DFT results

Au2 Dy2 In1 (space group P4/mbm, No. 127)
functional: r2SCAN
average Bader volume of Dy: 16.7 Å^3
average Bader volume of Au: 27.3 Å^3
average Bader volume of In: 27.6 Å^3

CaCu2Te2 (space group P-3m1)
functional: PBEsol
directionally averaged hole effective mass (harmonic mean): 0.211 m_0

O6 Si1 Sn1 Zr1 (space group Cccm, No. 66)
functional: r²SCAN+rVV10
mass density: 5.49 g cm⁻³
formation energy ΔEcp relative to the most competing phases: 56 meV atom⁻¹
cohesive energy of the solid: 6.40 eV atom⁻¹

PtCuAu2 (space group P4mm)
functional: r2SCAN
number of electrons in occupied 5d states per Pt atom: 9.2
centroid of the occupied Pt 5d PDOS (EF = 0): -2.77 eV
number of electrons in occupied 3d states per Cu atom: 9.7
centroid of the occupied Cu 3d PDOS (EF = 0): -2.41 eV
number of electrons in occupied 5d states per Au atom: 9.7
centroid of the occupied Au 5d PDOS (EF = 0): -4.35 eV

Mo3 Se6 Te2 W1 (space group Imm2, No. 44), neutral Se vacancy defect (site 2 of 3), 24-atom host supercell
functional: r²SCAN+rVV10
average outward relaxation of the first-neighbor shell around the defect: -0.034 Å
maximum host-atom displacement Δr_max: 0.062 Å

Sb2 Sr1 Zn2 (space group P-3m1, No. 164), C atom occupying a Sb lattice site, under the most favorable growth conditions for the defect
functional: r²SCAN+rVV10 with HSE06 band edges
formation energy (EF = Eg/2): 2.84 eV

(10-10) Ca1 Ga1 Ge1 surface (space group P63/mmc, No. 194), 0.5 Ca (out of 2 Ca) termination above Ga (out of GaGe), Ge (out of GaGe), 1.5 Ca (out of 2 Ca) and GaGe
functional: r2SCAN
scalar surface stress ½ Tr f (positive if tensile): 1.2 N/m

Ge5 I6 Se2 (space group C2/m, No. 12)
functional: r²SCAN+rVV10
me*: 0.41 m_0

Sc3MnNi2 (space group P4/mmm)
functional: r²SCAN + SOC
orbital magnetic moment of nickel with spins along c: 0.009 Bohr magnetons

SrMgGe (space group Pnma)
functional: LDA
atomic volume: 24 Å³ per atom

TlScPuBr6 (space group P-31c)
functional: r²SCAN+U
barycentre of the filled part of the Pu 5f band referenced to the valence band edge Ev: -0.71 eV
number of electrons in occupied 4p states per Br atom: 5.4
barycentre of the filled part of the Br 4p band referenced to the valence band edge Ev: -4.79 eV

Ga1 In1 S2 Se2 Zn1 (space group P1, No. 1)
functional: r2SCAN
bulk modulus K: 42 GPa

MgIn3Sn4 (space group P4/mmm)
functional: r2SCAN
plasma frequency: 8.02 eV
rms Fermi velocity ⟨v_F²⟩^(1/2): 11.7 ×10⁵ m/s
λ × ρ0: 9.49 ×10⁻¹⁶ Ω m²
minimum unscreened plasma frequency: 6.22 eV
maximum plasma frequency: 8.78 eV
ρ0λ along the best axis: 8.28 ×10⁻¹⁶ Ω m²

HfVCoSi2 (space group I-4m2)
functional: r2SCAN
remark: doubtful: it relaxed to a cell whose proportions differ from the given one's by over 8%
atomic volume: 16 Å³ per atom

C7H5ON (space group P-1, No. 2)
functional: HSE06
calculated band gap: 4.1 eV

melt-quenched amorphous SnO2, O vacancy defect, averaged over sites
functional: HSE06
remark: this method missed its lab check; a learned potential made the glass; only 1 of 6 sites gave a value
vertical transition level (+1 → +2) relative to the valence band maximum: 1.52 eV
energy separation from the vertical +1 → +2 level up to the conduction band edge: 0.89 eV
vertical transition level (+1 → 0) relative to the valence band maximum: 2.94 eV
energy separation from the vertical +1 → 0 level up to the conduction band edge: -0.53 eV

Cu1 Ga1 Te4 Zn2 (space group I-42m, No. 121), absolute temperature 600 K
functional: r²SCAN+rVV10
κL: 5.7 W/m-K
lattice contribution to thermal conductivity in the isotopically pure limit: 5.7 W/m-K
lattice thermal conductivity of a polycrystal with 100 nm grains: 3.0 W/m-K
phonon thermal diffusivity Dph: 3.8 mm²/s
constant-volume heat capacity: 1.49 MJ/(m³ K)
heat-capacity-weighted anharmonic linewidth (% of frequency): 2.9

ordered ZrAs0.2P0.8 (space group Immm, No. 71)
functional: r2SCAN
number of electrons in occupied 4d states per Zr atom: 3.1
centroid of the occupied Zr 4d PDOS (EF = 0): -3.55 eV
number of electrons in occupied 4s states per As atom: 1.5
centroid of the occupied As 4s PDOS (EF = 0): -12.01 eV
number of electrons in occupied 4p states per As atom: 3.8
centroid of the occupied As 4p PDOS (EF = 0): -4.01 eV

TaBO4 (space group I41/amd)
functional: HSE06
calculated minimum vertical gap between the valence and conduction bands: 5.29 eV
calculated Eg^SOC: 5.25 eV
calculated SOC-corrected minimum direct gap: 5.30 eV

indium nitride (InN) (space group F-43m, No. 216)
functional: r²SCAN+rVV10
ΔEf: -0.1 eV atom⁻¹
experimental value: InN (P63mc): formation enthalpy = -4.2 kcal/mol (298 K)

Al5 Ba1 Pd2 (space group Immm, No. 71)
functional: r2SCAN
shear modulus of elasticity: 47.8 GPa
Young's modulus (Y): 118 GPa
Poisson's ratio σ: 0.23
mass density: 5.07 g cm⁻³
inverse volume compressibility: 71.0 GPa
AU: 0.22

CoFeAl (space group I4mm)
functional: BEEF-vdW
atomic volume: 12 Å³ per atom

O12 P4 Tl2 Yb1 (space group I-4, No. 82)
functional: r2SCAN
number of electrons in occupied 6s states per Tl atom: 1.8
barycentre of the filled part of the Tl 6s band referenced to the valence band edge Ev: -6.80 eV
number of electrons in occupied 6p states per Tl atom: 0.5
barycentre of the filled part of the Tl 6p band referenced to the valence band edge Ev: -7.86 eV
number of electrons in occupied 5d states per Yb atom: 0.8
barycentre of the filled part of the Yb 5d band referenced to the valence band edge Ev: -8.60 eV

C6H6AgClO4 (space group Cmcm, No. 63)
functional: r²SCAN+rVV10
F_vib(50 K): 181 meV atom⁻¹
F_vib(100 K): 178 meV atom⁻¹
F_vib(200 K): 169 meV atom⁻¹
F_vib(298 K): 156 meV atom⁻¹
F_vib(600 K): 94 meV atom⁻¹
F_vib(1000 K): -28 meV atom⁻¹